DFT results

Calculations on FeGa3Rh4 (P4/mmm, no. 123) with r²SCAN yield an iron 3d density of states at the Fermi energy per eV per iron atom of 0.55, a rhodium 4d density of states at the Fermi energy per eV per rhodium atom of 0.32, a gallium 4s density of states at the Fermi energy per eV per gallium atom of 0.009 and a gallium 4p density of states at the Fermi energy per eV per gallium atom of 0.090.

Calculations on Sb2Sc3Zr (P-4m2, no. 115) with MS2 yield a calculated E_gap of 0.0 eV.

Calculations on Nb7Ru (Im-3m, no. 229) (+4.5% uniaxial deformation along [001]) with vdW-DF2 yield a density of states within about 0.2 eV of the Fermi energy of 1.011 states/eV per atom.

Calculations on CdLi2O4Pb (I-42m, no. 121) with r²SCAN shifted to the HSE06 gap yield a calculated blueshift of the absorption onset from the bandgap of 0.06 eV, an E_onset (direct absorption, α = 10/μm) of 2.58 eV, an α_dir(589 nm) of 1.1 per μm and an ideal solar cell efficiency for a 0.5 μm thick absorber with direct absorption only of 19.9 %.

Calculations on CsLaTe4 (P4/nbm, no. 125) with r²SCAN+rVV10 yield a distance to the convex hull of 0.0 meV atom⁻¹, a cohesive energy Ec of 3.72 eV atom⁻¹, a ρ_calc of 5.53 g/cm³ and a ΔEf with SOC of -1.211 eV atom⁻¹.

Calculations on F3ORu (P212121, no. 19) with r²SCAN yield a nearest-neighbour bond length d(Ru–O) of 1.79 angstrom and a nearest-neighbour bond length d(Ru–F) of 1.83 angstrom.

With r²SCAN, we obtain for Sc3Zr3MnBi2 (P-62m) a largest on-site spin moment (sphere-integrated) of 2.99 μB.

Calculations on SbScSr (I4/mmm, no. 139) with SevenNet-l3i5 (machine-learned potential) (remark: without LO-TO splitting) yield a maximum zone-center phonon frequency (no LO-TO splitting) of 184 cm^-1.

Calculations on the (001) surface of Gd2Na2O10Ti3 (I4/mmm, no. 139) (outermost layer Na, subsurface O) with r²SCAN yield a shift of the outer Na atoms toward the vacuum, relative to the slab midplane of -0.07 angstrom.

Calculations on holes in Cs2Li3I5 (C2/m) with r²SCAN + spin-orbit coupling yield a thermoelectric power at 600 K and a carrier density of 1e+18 cm⁻³ of 627 μV K⁻¹, a thermoelectric power at 600 K and a carrier density of 1e+19 cm⁻³ of 429 μV K⁻¹, a thermoelectric power at 600 K and a carrier density of 1e+20 cm⁻³ of 239 μV K⁻¹ and a thermoelectric power at 600 K and a carrier density of 1e+21 cm⁻³ of 86 μV K⁻¹.

With HSE, we obtain for CoFe3PdNi (Pm) a net magnetization of 2.0 Bohr magnetons per atom.

Calculations on CuMgScZn (F-43m, no. 216) with GGA-PBEsol yield a ΔHf of -0.3 eV atom⁻¹.

Calculations on Sc2FeRu4RhB2 (P4/mbm) with r²SCAN yield an average QTAIM atomic volume of Sc of 9.6 Å3, an average QTAIM atomic volume of Fe of 11.1 Å3, an average QTAIM atomic volume of Ru of 17.1 Å3, an average QTAIM atomic volume of Rh of 15.5 Å3 and an average QTAIM atomic volume of B of 7.6 Å3.

Calculations on Se8VW3 (P-6m2, no. 187) (biaxial ε∥ = +0.8%, (10-10) plane) with rev-vdW-DF2 yield a V/N of 21 A^3/atom.

With r²SCAN, we obtain for HfLiPd6 (P4/mmm, no. 123) a L* (CIELAB colour) of 79, a CIELAB a* of -4, a b* value of -5 and a C*ab of 6.

Calculations on BaCu3O4 (Cmmm, no. 65) with PET-OMat-S (machine-learned potential) yield a lowest zone-centre optic mode frequency (negative when imaginary) of 99.87 cm^-1.

With r²SCAN, we obtain for RhRuF6 (R-3) an average second-order on-site IFC of Rh atoms of 517 N/m, an average second-order on-site IFC of Ru atoms of 533 N/m and an average second-order on-site IFC of F atoms of 159 N/m.

With r²SCAN+rVV10, we obtain for Ba3AgBi6Se13 (P21/m) a number of electrons in occupied 6p states per Bi atom of 2.3, a number of electrons in occupied 4p states per Se atom of 4.8 and a mean energy of the filled selenium 4p states measured from the Fermi level of -2.10 eV.

Calculations on the (102) surface of berthierite (FeSb2S4) (Pnma) (ending in Sb over S) with r²SCAN yield a shift of the outer Sb atoms toward the vacuum, relative to the slab midplane of -0.06 angstrom.

Calculations on CeCu3F12Rb2 (R-3m, no. 166) with r²SCAN+U yield an average partial charge on rubidium by Bader partitioning of 0.94 e, an average partial charge on cerium by Bader partitioning of 2.63 e, an average partial charge on copper by Bader partitioning of 1.45 e and an average partial charge on fluorine by Bader partitioning of -0.74 e.

With r²SCAN, we obtain for Pt5Rh6Ru (Immm, no. 71) a bandgap calculated with spin–orbit coupling (SOC) of 0.00 eV.

Calculations on Ba8In3 (P-1) with r²SCAN yield an average QTAIM atomic volume of Ba of 38.7 Å3 and an average QTAIM atomic volume of In of 67.3 Å3.

Calculations on C15H13MnNO5 (P-1, no. 2) with r²SCAN+rVV10 yield an elastic tensor component C44 of 21.3 GPa, an elastic tensor component C55 of 9.0 GPa, an elastic tensor component C66 of 7.2 GPa, an elastic tensor component C14 of -1.2 GPa, an elastic tensor component C15 of 0.5 GPa and an elastic tensor component C16 of -0.4 GPa.

With r²SCAN+rVV10, we obtain for C20H16F2Ge (Cc, no. 9) a distance to the convex hull of 251 meV atom⁻¹, a cohesive energy Ec of 5.11 eV atom⁻¹ and a ρ_calc of 1.52 g/cm³.

With rMS-RPBEl, we obtain for Fe2MnNZn (P4/mmm, no. 123) (+2% biaxial (110) strain at constant perpendicular cell length) a calculated E_gap of 0.0 eV.

Calculations on β-As2Mg3 with r²SCAN+rVV10 yield a shear modulus of 28 GPa and an elastic modulus (E) of 72 GPa.

With r²SCAN, we obtain for Au2La3Mg3Pt (P-62m, no. 189) a bare Drude plasma energy of 3.63 eV, a minimum unscreened plasma energy over polarizations of 3.32 eV, a lowest-energy plasmon of 11.21 eV, a negative of the ratio of the real to the imaginary part of the permittivity at 633 nm of 0.56, a solar absorptance of an opaque sample of 37 % and a luminous transmittance T_lum for a 10 nm thin film of 32 %.

With r²SCANh, we obtain for HfN32OsSr24W6 (P1, no. 1) a V/N of 19 A^3/atom.

Calculations on S substituting for Te (next to 1 Hg and 3 Mg) in MgHg3SeTe3 (R3m) (1 in 12) with HSE yield a calculated HOMO-LUMO gap of 0.143 eV.

With SCAN, we obtain for CSeY2 (R3m, no. 160) (remark: doubtful: it includes the strain energy of another functional's geometry) a ΔHf of -1.4 eV atom⁻¹.

Calculations on Bi vacancy in BiIrSe (P213) with r²SCAN with HSE06 band edges yield a ZPL (e⁻ capture at q = +1) of 0.59 eV, a relaxation energy for electron capture in charge state +1 of 0.06 eV, a vertical emission energy for radiative electron capture by the +1 state of 0.53 eV and an emission FWHM at 300 K for electron capture in charge state +1 of 0.13 eV.

Calculations on (ZrO2)0.75(Y2O3)0.25 glass with r²SCAN+rVV10 (remark: a learned potential made the glass) yield a density d of 5.39 g/cm³.